DFT results

- NpSiH (Cmcm): r2SCAN Si-site V$_{zz}$ -2.67 ×10²¹ V/m², EFG asymmetry (Si) 0.71, H-site V$_{zz}$ -0.17 ×10²¹ V/m², EFG asymmetry (H) 0.02, magnitude of C$_{Q}$(H) 0.012 MHz, highest-frequency H NQR line 0.009 MHz
- YSbV2O8 (I-4m2): r²SCAN+D3(BJ)-ATM wavenumber of the lowest-lying optical phonon at the Brillouin zone centre (negative if imaginary) -101.8 cm⁻¹, one-third of the trace of the high-frequency dielectric tensor 5.303, n$_{∞}$ (orientational average) 2.303, birefringence (n$_{e}$ − n$_{o}$) 0.324
- Si, tin–vacancy pair: r2SCAN E$_{b}$ (energy cost of separating the pair) for Sn$_{Si}^{×}$ + Va$_{Si}^{•}$ ⇌ (Sn$_{Si}$–Va$_{Si}$)$^{•}$ 1.36 eV, E$_{b}$ (energy cost of separating the pair) for Sn$_{Si}^{×}$ + Va$_{Si}^{×}$ ⇌ (Sn$_{Si}$–Va$_{Si}$)$^{×}$ 1.31 eV, E$_{b}$ (energy cost of separating the pair) for Sn$_{Si}^{×}$ + Va$_{Si}$′ ⇌ (Sn$_{Si}$–Va$_{Si}$)′ 1.29 eV
- SrLa2Ni (R3m): r2SCAN magnetization 0.052 T